Calculated properties

We ran r2SCAN on SmOsSi3 (space group I4mm) and found that its volume of the conventional unit cell (Z = 2) is 176.0 Å³.
When LiZnAlF₆ (space group P312) is calculated with PET-MAD-S 1.6 (machine-learned potential), the volume of the conventional unit cell (9 atoms) is 89.28 Å³.
When Ba₂Cr₂SiO₇ (space group P2₁) is calculated with PBE+U, the volume of the conventional unit cell (Z = 2) is 392.2 Å³ and the volume per atom is 16.34 Å³.
We ran r2SCAN on Na2Li2SrP2 (space group R-3m) and found that its volume of the conventional unit cell (hexagonal axes) is 436.8 Å³, its number of atoms in the cell is 21 and its volume per atom is 20.80 Å³.
When UB₆O₁₂ (space group R-3) is calculated with r2SCAN, the volume of the conventional unit cell (hexagonal axes, 57 atoms) is 657.2 Å³.
When lead nickel vanadate (PbNi₂V₂O₈) (space group R-3) is calculated with r2SCAN+U, the volume of the conventional unit cell (hexagonal axes) is 468.8 Å³, the number of atoms in the cell is 39 and the volume per atom is 12.02 Å³.
When CaNiGe₃ (space group I4mm) is calculated with r2SCAN+rVV10, the volume of the conventional unit cell is 178.5 Å³ and the number of formula units Z is 2.
When RbYS₂ (space group R3m) is calculated with PET-OMat-S (machine-learned potential), the volume of the conventional unit cell (hexagonal axes) is 333.7 Å³ and the number of atoms in the cell is 12.
We ran r2SCAN+rVV10 on LaSbOTe2 (space group R-3m) and found that its volume of the conventional unit cell (hexagonal axes, Z = 6) is 831.9 Å³.
We ran r2SCAN+D4 on HeLiBr (space group P6₃mc) and found that its volume of the conventional unit cell (6 atoms) is 111.1 Å³ and its volume per atom is 18.52 Å³.
When MgSn₃S₂Se₂ (space group R-3m) is calculated with PBEsol, the volume of the conventional unit cell (hexagonal axes) is 566.4 Å³ and the number of formula units Z is 3.
When MoRh2 (space group Cmcm) is calculated with HISS+SOC, the volume of the conventional unit cell (12 atoms) is 165.4 Å³ and the volume per atom is 13.78 Å³.
We ran PET-OMat-S (machine-learned potential) on MoRu (space group P-6m2) and found that its volume of the conventional unit cell is 29.47 Å³ and its number of formula units Z is 1.
When ZrTiVMn₃ (space group P6₃mc) is calculated with r2SCAN, the volume of the conventional unit cell (Z = 2) is 183.6 Å³.
When strontium metatantalate (SrTa₂O₆) (space group Pbam) is calculated with r2SCAN, the volume of the conventional unit cell is 240.5 Å³, the number of atoms in the cell is 18 and the volume per atom is 13.36 Å³.
When Ga2CuSn (space group Pmm2) is calculated with PBEsol, the volume of the conventional unit cell (4 atoms) is 71.78 Å³.